Calculated properties

| Crystal | Space group | Method | Result |
|---|---|---|---|
| orthorhombic BaHOBr | Pnma | r²SCAN | volume of the unit cell 351.0 Å³; number of atoms in the cell 16 |
| orthorhombic cesium bismuth selenide (CsBi3Se5) | Pnma | vdW-DF2 | volume of the conventional unit cell (Z = 4) 1312 Å³ |
| rhombohedral barium tungsten oxide (Ba3W2O9) | R-3c | GGA-PBEsol | unit cell volume (hexagonal axes) 1226 Å³; number of atoms in the cell 84 |
| D03 Ta3W | - | PET-MAD-S 1.6 (machine-learned potential) | cell volume 278.8 Å³; number of atoms in the cell 16; volume per atom 17.43 Å³ |
| cubic Ti-Co-Pt-Cu compound TiCoPtCu | F-43m | MACE-MPA-0 (machine-learned potential) | unit-cell volume 215.0 Å³; number of atoms in the cell 16 |
| LaPt3Si2 | C2/m | r²SCAN | volume of the unit cell 434.2 Å³; number of formula units Z 4 |
| triclinic Sc-Co compound Sc4Co | P-1 | r2SCAN+rVV10 | conventional cell volume (5 atoms) 103.4 Å³ |
| orthorhombic Cu-Ag-Au compound CuAg14Au | Amm2 | r²SCAN | unit cell volume (Z = 2) 543.0 Å³ |
| MgHfIrAl | F-43m | GGA-PBEsol | cell volume V (16 atoms) 263.5 Å³ |
| monoclinic Co-Ni-Pd compound Co3Ni2Pd | C2/m | r²SCAN | volume of the unit cell 275.0 Å³; number of formula units Z 4 |
| monoclinic KAgZrTeSeS | P2_1/m | r2SCAN+rVV10 | unit cell volume 312.0 Å³; number of atoms in the cell 12 |
| orthorhombic LaGaO3 | Pnma | HSE | unit cell volume 236.4 Å³; number of formula units Z 4 |